[r2SCAN+rVV10] film of HfZrO4(001) [P2_1] [ferroelectric hafnia (100)] on Si2N2O(110) [Cmc2_1]: work of separation = 2.82 J/m², shortest distance across = 1.66 Å, interface dipole = -0.56 eV
[r2SCAN+rVV10] film of AlF3(10-14) [R-3c] on ZnF2(110) [P4_2/mnm]: work of separation = 1.47 J/m², shortest distance across = 1.76 Å, interface dipole = 1.86 eV
[r2SCAN+rVV10] film of Ag(111) [Fm-3m] on GaS(0001) [P6_3/mmc] (remark: this method failed a lab check: work of separation): work of separation = 0.492 J/m²
[r2SCAN+rVV10] film of Y2O3(110) [Ia-3] on ZrS3(001) [P2_1/m]: work of separation = 0.49 J/m², shortest distance across = 3.00 Å, interface dipole = -0.15 eV
[r2SCAN+rVV10] F-43m ZnS(110) on C2/c GdNbO4(010): work of separation = 0.554 J/m², shortest distance across = 2.06 Å, interface dipole = 0.756 eV
[r2SCAN+rVV10] film of InSb(111)A [F-43m] on Sr3V2O8(0001) [R-3m]: work of separation = 0.66 J/m², shortest distance across = 2.32 Å
[r2SCAN+rVV10] film of Cs2PbCl6(111) [Fm-3m] on GaGeTe(0001) [R-3m]: work of separation = 0.22 J/m², shortest distance across = 3.80 Å, interface dipole = 0.71 eV
[r2SCAN+rVV10] film of GeS(001) [Pnma] on InSb(110) [F-43m]: work of separation = 0.31 J/m², shortest distance across = 2.57 Å, interface dipole = 0.20 eV
[r2SCAN+rVV10] film of TiRe(110) [Pm-3m] on SrBiO3(10-1) [P2_1/c] (remark: this method failed a lab check: work of separation): work of separation = 3.97 J/m²
[r2SCAN+rVV10] film of CoSn(10-10) [P6/mmm] on Ir2Si(001) [Pnma]: work of separation = 4.42 J/m², shortest distance across = 2.47 Å, contact potential = -0.73 eV
[r2SCAN+rVV10] film of LaGa2(0001) [P6/mmm] on Ru(0001) [P6_3/mmc]: work of separation = 3.83 J/m², shortest distance across = 2.56 Å, contact potential = -0.629 eV
[r2SCAN+rVV10] Fm-3m Ag(100) on I4/mmm Ba4Sb2O(001) (remark: this method failed a lab check: work of separation): work of separation = 0.836 J/m²
[r2SCAN+rVV10] film of SrGa4(112) [I4/mmm] on Al2O3(100) [C2/m] (remark: this method failed a lab check: work of separation): work of separation = 0.43 J/m²
[r2SCAN+rVV10] film of LaMg(111) [Pm-3m] on ScAl3(111) [Pm-3m]: work of separation = 2.21 J/m², shortest distance across = 2.81 Å, contact potential = -1.06 eV
[r2SCAN+rVV10] film of CuBr(111)A [F-43m] on Zn3Mo2O9(001) [P2_1/m]: work of separation = 0.652 J/m², shortest distance across = 1.91 Å, interface dipole = -0.167 eV
[r2SCAN+rVV10] film of Al(100) [Fm-3m] on TlInTe2(100) [I4/mcm], lattice match 3 (remark: this method failed a lab check: work of separation): work of separation = 0.405 J/m²
[r2SCAN+rVV10] film of NbSi2(0001) [P6_222] on Sn(110) [I4_1/amd]: work of separation = 2.02 J/m², shortest distance across = 2.68 Å, contact potential = -0.46 eV
[r2SCAN+rVV10] film of PtSi(011) [Pnma] on SrMg2N2(10-11) [P-3m1] (remark: this method failed a lab check: work of separation): work of separation = 2.05 J/m²
[r2SCAN+rVV10] film of TmIn3(100) [Pm-3m] on CoGa3(100) [P4_2/mnm]: work of separation = 2.19 J/m², shortest distance across = 2.64 Å, contact potential = -0.664 eV
[r2SCAN+rVV10] film of AgGaSe2(103) [I-42d] on CuInSe2(103) [I-42d], lattice match 2: work of separation = 1.35 J/m², shortest distance across = 2.40 Å, interface dipole = 0.45 eV
[r2SCAN+rVV10] film of SrHfO3(010) [Pnma] on Ge(100) [Fd-3m]: work of separation = 1.14 J/m², shortest distance across = 1.87 Å, interface dipole = -1.11 eV
[r2SCAN+rVV10] film of Co(0001) [P6_3/mmc] on V(110) [Im-3m], lattice match 2: work of separation = 5.34 J/m², shortest distance across = 2.30 Å, contact potential = 0.148 eV
[r2SCAN+rVV10] film of PtCoO2(0001) [R-3m] on CaZn2P2(10-11) [P-3m1] (remark: this method failed a lab check: work of separation): work of separation = 3.17 J/m²
[r2SCAN+rVV10] film of ZrCoBi(110) [F-43m] on AgGaSe2(101) [I-42d]: work of separation = 1.38 J/m², shortest distance across = 2.29 Å, interface dipole = -1.06 eV
[r2SCAN+rVV10] film of Ti3AlC2(0001) [P6_3/mmc] on LiAlSi(110) [F-43m] (remark: this method failed a lab check: work of separation): work of separation = 2.94 J/m²
[r2SCAN+rVV10] film of YSi2(103) [I4_1/amd] on As(0001) [R-3m]: work of separation = 0.698 J/m², shortest distance across = 2.46 Å, contact potential = -0.140 eV
[r2SCAN+rVV10] P63/mmc MoS2(0001) on P-43m Cu3VS4(110): work of separation = 0.487 J/m², shortest distance across = 2.18 Å, interface dipole = -0.217 eV
[r2SCAN+rVV10] film of YSi2(10-11) [P6/mmm] on SrMg2As2(0001) [P-3m1] (remark: this method failed a lab check: work of separation): work of separation = 0.91 J/m²
[r2SCAN+rVV10] film of Mo5Si3(110) [I4/mcm] on ThRh3(110) [Pm-3m]: work of separation = 4.76 J/m², shortest distance across = 2.24 Å, contact potential = 0.55 eV
[r2SCAN+rVV10] film of Bi(0001) [R-3m] on In6WO12(0001) [R-3] (remark: this method failed a lab check: work of separation): work of separation = 0.41 J/m²
[r2SCAN+rVV10] film of Ta(110) [Im-3m] on CsN3(112) [I4/mcm] (remark: this method failed a lab check: work of separation): work of separation = 2.55 J/m²
[r2SCAN+rVV10] I4/mmm WSi2(001) on Fm-3m GeTe(100) (remark: this method failed a lab check: work of separation): work of separation = 1.56 J/m²